DFT results

When SrMgZn2F8 (Cmmm) is calculated with DFT (r2SCAN), the Pugh's ratio B/G is 2.85, the vl is 5.62 km/s, the vt is 2.75 km/s, the Debye sound velocity vD is 3.09 km/s, the Debye temp. is 391 K and the minimum phonon thermal conductivity is 1.1 W/m-K. We ran r²SCAN+rVV10 on a neutral Hf vacancy defect in hafnium trisulfide (HfS3) (P2_1/m) (hafnium chemical potential at its upper limit) and found that its ΔM_net is 0.0 Bohr magnetons. We ran r²SCAN+rVV10 on Lu(NH3)Br3 (P-1) and found that its dNN(N–H) is 1.02 Å, its dNN(Lu–N) is 2.34 Å, its dNN(H–Br) is 2.48 Å and its dNN(Lu–Br) is 2.65 Å. When Y2AsO (R-3m) is calculated with DFT (r2SCAN), the ħω_p (intraband, unscreened) is 4.20 eV, the smallest principal value of unscreened ħω_p is 3.73 eV, the lowest-energy plasmon is 1.54 eV, the onset of interband transitions is 0.76 eV, the spectral width of the transmission window above the plasmon is 0.03 eV and the opaque-surface solar absorptance α_sol is 57 %. We ran HSE06 + spin-orbit coupling on the interface of In0.1875Ga0.8125Sb with In0.0625Al0.75Ga0.1875Sb, coherently strained to (001)-oriented GaSb and found that its conduction-band edge of In0.0625Al0.75Ga0.1875Sb above that of In0.1875Ga0.8125Sb is 0.520 eV, its valence-band edge of In0.1875Ga0.8125Sb above that of In0.0625Al0.75Ga0.1875Sb is 0.372 eV, its calculated energy gap of In0.1875Ga0.8125Sb is 0.425 eV and its calculated energy gap of In0.0625Al0.75Ga0.1875Sb is 1.32 eV. We ran r²SCAN and r²SCAN+rVV10 on Zr3TiS8 (R-3m) and found that its static k value is 58.3. We ran DFT (r2SCAN) on Ta4Nb5W2 (P-1) and found that its mean Bader basin volume V_Bader of Ta is 17.5 Å³, its mean Bader basin volume V_Bader of Nb is 16.6 Å³ and its mean Bader basin volume V_Bader of W is 19.9 Å³. We ran PBEsol+U on CuFe5O8 (F-43m) (remark: without LO-TO splitting) and found that its highest optical phonon frequency at Γ is 629 cm-1. We ran r²SCAN+rVV10 on the Hf2Fe3Si (10-12) surface (P6_3/mmc) and found that its work function Φ is 3.66 eV. When ordered Si0.5Ge0.5O2 (I-4) (under +1.8% shear between [100] and [001]) is calculated with HSEsol, the CBM effective mass is 0.53 mₑ. We ran r²SCAN + spin-orbit coupling on K4ZnAs2 (R-3m) (remark: The undoped crystal's own electrons and holes change the coefficient by 10 μV/K or more up to 10¹⁸ per cm³ at 900 K, and the second set's often at heavier doping and lower temperature too. Those values hang on the gap, and on giving electrons and holes the same relaxation time. r2SCAN usually makes a gap too narrow. HSE06 gives these bands a gap of 1.41 eV) and found that its Seebeck coefficient Sa of the undoped material at 900 K is -554 μV K⁻¹ and its intrinsic Seebeck coefficient along the c axis at 900 K is -637 μV K⁻¹. When Cm2SBr4 (C2/c) is calculated with hybrid DFT (HSE06), the calculated band gap is 4.07 eV.